* Rb2PBr5 (I4mm, #107): r2SCAN+rVV10 mh* (ab plane) 1.2 m0
* C28H28N2O8 (P-1, #2): r2SCAN+rVV10 hole mass mh at 19° off the b-axis 0.62 m0, hole effective mass at 2 degrees from the crystallographic a direction 2.6 m0